BSe (boron monoselenide), two-dimensional structure, double layer, 180° relative rotation, Se facing a hollow of the other layer by PET-OMAD-S+D3(BJ) (machine-learned potential) -> interlayer binding energy Eb of the two sheets 0.506 J m⁻²
VSe2H, sheet, two layers, turned 180°, Se over H by LDA -> interlayer binding energy Eb of the two sheets 0.164 J m⁻²